Calculated properties

r2SCAN run on Mn2Sn [P6_3/mmc] finished: net magnetic moment per f.u. = 0.00 μ_B
r2SCAN run on MgGa2GeO6 [R-3m] finished: total spin moment = 0.00 μB/formula unit
r2SCAN+D4 run on LaSbSe4 [P2_1/m] finished: magnetic moment = 0.00 μB/formula unit
PBE run on SrCa5Sn3 [P3m1] finished: total magnetic moment per formula unit = 0.00 μB